Calculated properties

Q: What does r2SCAN meta-GGA give for tetragonal MoFeNiIr (space group I4̄m2)?
A: The formation energy is -0.14 eV/atom.

Q: What does r2SCAN meta-GGA give for orthorhombic YZn₃As₃ (space group Pnma)?
A: The hole mass (along b) is 0.27 m_e, the hole mass (along c) is 0.44 m_e and the hole mass (along a) is 1.2 m_e.

Task: estimate the r2SCAN+rVV10 result for triclinic KHfH₂Cl₈ (space group P1̄).
Answer: electron mass within layers 12 m_e, electron density of states mass 8.8 m_e, effective density of conduction states at 300 K 6.5e+20 per cm³, distance to the next conduction band of its spin 3.57 eV, distance to the conduction bottom of the other spin 3.57 eV and hole mass 10 m_e

Q: What does r2SCAN meta-GGA give for orthorhombic YMgRh (space group Pnma)?
A: The highest phonon energy is 36 meV.

Q: What does r2SCAN meta-GGA give for orthorhombic VRh₆Ga₅ (space group Cmmm)?
A: The volume is 13.6 Å³/atom.

Q: What does r2SCAN meta-GGA give for trigonal ScTiSnN (space group P3̄m1)?
A: The formation energy is -1.27 eV/atom.

Q: What does HSE06 hybrid DFT give for Co on Mg's site in Mg2GaPN4 (space group Pmn21)?
A: The transition level above valence band (+1/0) is 0.66 eV, the transition level below conduction band (+1/0) is 3.39 eV, the transition level above valence band (0/-1) is 3.76 eV and the transition level below conduction band (0/-1) is 0.29 eV.

Task: estimate the r2SCAN meta-GGA result for orthorhombic TlCuSn₂S₄ (space group Cmcm).
Answer: band centre from the Fermi level (filled shells, Sn 5s) -6.52 eV, electrons per atom (filled shells, Sn 5p) 1.8, electrons per atom (filled shells, S 3p) 4.7 and band centre from the Fermi level (filled shells, S 3p) -3.51 eV

Q: What does r2SCAN meta-GGA give for triclinic C₁₂H₁₄N₄O₆Hg (space group P1̄) (on the lattice of C12H14N4O6Zn)?
A: The calculated smallest direct gap is 2.565 eV.

Task: estimate the r2SCAN+rVV10 with HSE06 band edges result for a B self-interstitial (Bᵢ) in hexagonal boron nitride (remark: The perfect crystal gains by a distortion that a defect or a carrier set off in another calculation, so it is probably unstable at 0 K, and these numbers are for the undistorted form).
Answer: transition level below conduction band (+3/+2) 4.44 eV and transition level below conduction band (0/-1) 1.67 eV

Task: estimate the r2SCAN+U result for K2LiVF6 (space group Fm-3m).
Answer: mean Bader basin volume (K) 17.1 Å³, mean Bader basin volume (Li) 3.0 Å³, mean Bader basin volume (V) 7.6 Å³ and mean Bader basin volume (F) 13.8 Å³

Q: What does r2SCAN meta-GGA give for hexagonal ZrMn₆GaGe₅ (space group P6̄m2)?
A: The quadrupole coupling size (Mn) is 42.6 MHz, the highest NQR line (Mn) is 12.1 MHz, the field gradient Vzz (Ga) is -9.15 ×10²¹ V/m², the field gradient's asymmetry (Ga) is 0.00, the quadrupole coupling size (Ga) is 37.8 MHz and the highest NQR line (Ga) is 18.9 MHz.

Task: estimate the r2SCAN meta-GGA result for orthorhombic NbMo₂Si₆ (space group C222) (+1% biaxial strain in the (001) plane).
Answer: volume 13.9 Å³/atom

Task: estimate the r2SCAN meta-GGA result for trigonal La₂Pd₆Zn (space group P3̄m1).
Answer: magnetic moment 0.00 μB/atom

Task: estimate the r2SCAN+D4 result for monoclinic zirconium trisulphide (ZrS₃) (space group P2₁/m).
Answer: lattice thermal conductivity in r2SCAN with dispersion forces at 300 K in the best direction 23.4 W/(m K)

Q: What does r2SCAN meta-GGA give for monoclinic CuCrTiS₄ (space group P2)?
A: The electrons per atom (filled shells, S 3p) is 4.7 and the band centre from the valence band top (filled shells, S 3p) is -3.65 eV.